DFT results

According to r²SCAN+U, MnSb4O6Cl2 (P212121) has a Vzz(Mn) of -4.61 ×10²¹ V/m², an electric field gradient asymmetry η at the manganese nucleus of 0.87, a magnitude of the Mn quadrupole coupling constant of 36.8 MHz and a highest Mn NQR frequency of 9.95 MHz.

According to r2SCAN, GaPd₃Sc₂ (P-3m1) has an incompressibility of 132 GPa.

At the r2SCAN level, Zr₈Mg₃N₁₁ (R-3m) shows an enthalpy of formation of -1.75 eV per atom.

According to r2SCAN, In_Sn in SnPb₃Zr₅ (P6₃/mcm) (1 out of 4) has a mean density of states in a window of roughly ±0.4 eV centred on EF of 0.584 states/eV per atom.

According to r²SCAN+rVV10, a rhombohedral PdCoO₂ (01-12)/cubic CdTe (110) junction, coincidence cell 2 (remark: this method failed a lab check: work of separation) has an ideal work of separation of 0.573 J/m^2.

According to HSE06, Ni4ZnCuAl2 (Cmmm) has a Debye temperature from elastic constants of 490.5 K.

According to r2SCAN, Sr₄LiSi₄N₈F (P4nc) (remark: signs depend on the cell's orientation) has an optical-phonon contribution to the Pockels tensor element r13 of -0.47 pm/V, an optical-phonon contribution to the Pockels tensor element r51 of -0.10 pm/V and an optical-phonon contribution to the Pockels tensor element r33 of -0.06 pm/V.

According to r2SCAN, Ir₄P₄Te₃S (R3) (-3% biaxial strain parallel to (0001)) has a lowest optical-branch frequency at the BZ center (negative for an imaginary mode) of 118.5 cm^-1.

According to r²SCAN shifted to the HSE06 gap, CsBe₄B₃O₉ (Pnma) has a refractive index extrapolated to infinite wavelength of 1.60, a high-frequency dielectric constant of 2.56, a refractive index at a wavelength of 589 nm of 1.61, a zero-frequency electronic birefringence Δn(0) of 0.032, a refractive-index anisotropy at 589 nm of 0.034 and a V-number of 83.

According to r²SCAN+rVV10, K₅HCl₄ (Immm) has an energy above the ground-state hull of 11 meV/atom, a crystal binding energy relative to isolated atoms of 3.10 eV per atom and a D_calc of 1.93 g/cm³.

According to r2SCAN, ZnPdMg₂ (Cmcm) has a stiffness matrix element C11 of 113 GPa, a stiffness matrix element C12 of 55.0 GPa, a stiffness matrix element C13 of 37.6 GPa, a stiffness matrix element C22 of 131 GPa, a stiffness matrix element C23 of 58.6 GPa and a stiffness matrix element C33 of 144 GPa.

According to r²SCANh, Fe₂Bi₅O₁₂ (P1) has a net spin moment of 0.05 μ_B/atom.

At the r2SCAN level, NaMg₃H₂P₃O₁₂ (C2/c) shows a band gap pressure coefficient of 82.4 meV/GPa, a calculated derivative of the band gap with respect to ln V of -8.67 eV, a calculated change in the smallest direct energy gap per unit volumetric strain of -8.72 eV and a hydrostatic bulk modulus of 105 GPa.

According to r²SCAN+rVV10, Sn₃As₄ (C2/m) has a wavelength at the reflectance minimum of 530 nm and a dip reflectivity R_dip of 53 %.

According to r2SCAN, WNi12Al3 (P4/mmm) has a V/N of 11.1 Å3/atom.

According to r2SCAN, the (10-12) surface of BaCaMgF6 (P-31c) (ending in F over 2 F) has a Δz of surface F (positive away from the slab center) of -0.09 Å.

According to HSE06, the PtRu₆Nb₅(001) surface (Immm) (19.0 Å thick film) has an E_vac − EF of 4.58 eV.

According to r2SCAN, Al₃La₉N₂ (P-3m1) has a minimum La–N interatomic distance of 2.44 Å and a minimum La–Al interatomic distance of 3.58 Å.

At the r²SCAN+rVV10 level, Bi₃Ag₂NaSe₆ (C2/m) shows an occupied Se 4p band center relative to the valence band maximum of -2.69 eV.

At the HSE06 level, LuCu6O8Br (Fm-3m) shows a largest magnitude of the magnetisation integrated over one Cu-centred atomic sphere of 0.72 μB.

According to SevenNet-0 (machine-learned potential), neutral In_La in Al₃InPd₄La₂ (C222) (30-atom supercell, referenced to the pure elements) (remark: doubtful: it relaxed to a cell whose proportions differ from the given one's by over 8%) has an E_f of 1.87 eV.

According to r2SCAN, Co₆BaAs₄ (I4/mmm) has a calculated energy band gap of 0.00 eV.

According to r²SCAN with HSE06 band edges, Al_Sn in calcium metastannate (CaSnO₃) (Pnma) (in the growth limit that most favours this defect) has an energy of formation for net charge 0 with the electron chemical potential at the VBM of 1.91 eV and an energy of formation for net charge -1 with the electron chemical potential at the VBM of 3.23 eV.

According to r2SCAN, herbertsmithite (Cu₃ZnO₆H₆Cl₂) has a root mean square atomic displacement (Cu, ∥ c, 298 K) of 0.105 Å, an rms displacement of Cu perpendicular to c at 298 K of 0.092 Å, a root mean square atomic displacement (Zn, ∥ c, 298 K) of 0.083 Å, an rms displacement of Zn perpendicular to c at 298 K of 0.110 Å, a root mean square atomic displacement (O, ∥ c, 298 K) of 0.107 Å and an rms displacement of O perpendicular to c at 298 K of 0.095 Å.